Computed values

We ran r2SCAN+U on LaMoO₃ (Pnma, no. 62) and found that its net moment is 0.00 μB/formula unit.
When Sr₁₉Ga₂Sn₁₉O₄₀ (C2, no. 5) is calculated with HSE06+D3, the net moment is 0.00 μB/formula unit.
When SrBiSe2F (Pmn21) is calculated with r2SCAN+rVV10, the net moment is 0.00 μB/formula unit.
When NaLi₃Cl₄ (Pm3̄m, no. 221) is calculated with PBE0, the net moment is 0.00 μB/formula unit.
We ran r2SCAN+U on Bi₂MnSnO₆ (R3, no. 146) and found that its net moment is 0.00 μB/formula unit.
We ran RPBE on B2 CoFe (Pm-3m) and found that its net moment is 4.66 μB/formula unit.
When Mn₃NiIr₁₂ (P4/mmm, no. 123) is calculated with r2SCAN, the net moment is 0.17 μB/formula unit.
We ran mBEEF on MnIr₂Al₃ (P4/mmm, no. 123) (remark: other calculations of this phase find no net moment) and found that its net moment is 2.74 μB/formula unit.
When LiIr3 (P63/mmc) is calculated with r2SCAN (remark: the magnetic order is undecided), the net moment is 1.21 μB/formula unit.
When orthorhombic Ru₂Si₃ is calculated with r2SCAN+rVV10, the net moment is 0.00 μB/formula unit.
We ran rev-vdW-DF2 on Mn₂RuGe (F4̄3m, no. 216) (remark: doubtful; other calculations of this phase find no net moment) and found that its net moment is 2.02 μB/formula unit.
When LiGdAl₂ (Fm3̄m, no. 225) is calculated with r2SCAN, the net moment is 0.00 μB/formula unit.
We ran r2SCAN on CsTa9GaTe4 (P4/mmm) and found that its net moment is 0.00 μB/formula unit.
We ran r2SCAN+D4 on RhTe₆Br₃ (R3̄c, no. 167) and found that its net moment is 0.00 μB/formula unit.
We ran LDA on Mg₇CuO₈ (P4/mmm, no. 123) (remark: other calculations of this phase find no net moment) and found that its net moment is 0.81 μB/formula unit.
When Rb3BP2 (Immm) is calculated with r2SCAN+rVV10, the net moment is 0.00 μB/formula unit.